Computed values

With GGA-PBEsol, we obtain for RuPt4 intermetallic (I4/m) a formation energy of 0.00 eV/atom.
Calculations on VNbS2Se2 (P-3m1) with DFT-LDA (remark: doubtful: it includes the strain energy of another functional's geometry) yield a formation energy of -1.00 eV/atom.
With r²SCAN, we obtain for the calcium nickel germanide Ca4Ni4Ge3 (Cmcm) a formation energy of -0.53 eV/atom.
With SevenNet-0 (machine-learned potential), we obtain for ScAu4Al intermetallic (F-43m) a formation energy of -0.29 eV/atom.
Calculations on the lanthanum manganese iridium nitride La2MnIrN4 (P3_121) with r²SCAN yield a formation energy of -0.97 eV/atom.
Calculations on BaNiC2O6 (R-3m) with GGA-PBEsol (remark: not the ground state) yield a formation energy of -1.72 eV/atom.
With DFT-LDA, we obtain for BeAg2PbS4 (I-4) (remark: doubtful: it includes the strain energy of another functional's geometry) a formation energy of -0.38 eV/atom.
Calculations on InGa3P3Bi (R3m) with GGA-PBEsol yield a formation energy of -0.16 eV/atom.
With GGA-PBEsol, we obtain for In2AlNAs2 (P3m1) a formation energy of -0.05 eV/atom.
Calculations on ZnS2 (Pa-3) with HSE yield a formation energy of -0.49 eV/atom.
With r²SCAN, we obtain for BaMnCuAsTe (P4/nmm) a formation energy of -0.90 eV/atom.
With r²SCAN+U, we obtain for the rubidium potassium chromium fluoride RbK2CrF6 (P2_1/c) a formation energy of -3.10 eV/atom.